Calculated properties

cubic In₂Au [Fm3̄m, No. 225] by PET-OMat-S (machine-learned potential) → unit cell volume (Z = 4) 293.7 Å³
NiMoSb2 [P63/mmc] by MACE-MPA-0 (machine-learned potential) → unit-cell volume 149.2 Å³, number of formula units Z 2
Sc4SeS2 [R-3m] by PBEsol → unit cell volume (hexagonal axes) 401.9 Å³, number of formula units Z 3
TiNb2C2 [R-3m] by MACE-MPA-0 (machine-learned potential) → unit cell volume (hexagonal axes, 15 atoms) 186.8 Å³